First-principles data

Conduction electrons in InSbO4 (P21/c) was studied in HSE06 with spin–orbit coupling, where its S (900 K, doping 1e+18 cm⁻³) equals -458 uV/K, its S (900 K, doping 1e+19 cm⁻³) equals -264 uV/K and its S (900 K, doping 1e+20 cm⁻³) equals -101 uV/K.
Within WC, RbNaMnH6 (F-43m) (on the lattice of KNaMnH6) (remark: doubtful) is found to have a hole effective mass mh* harmonically averaged over directions of 1.591 m0.
Mg6Co2In (Immm) was studied in r2SCAN, where its free-carrier plasma frequency equals 3.68 eV, its r.m.s. Fermi speed equals 4.88 ×10⁵ m/s, its electrical resistivity times electron MFP equals 22.4 ×10⁻¹⁶ Ω m², its plasma frequency along the direction where it is lowest equals 3.54 eV, its max. plasma freq. equals 3.93 eV and its ρλ product along the best axis equals 20.8 ×10⁻¹⁶ Ω m².
Within r2SCAN, Sn3Si3C4Ge2 (Cm) (+1.6% biaxial strain in the (001) plane) is found to have an electronic density of states near the Fermi level (within about 0.4 eV) of 0.106 states/eV per atom, a strain energy per atom of 6.026 meV/atom and a mean in-plane stress σ∥ (positive = tensile) of 3.685 GPa.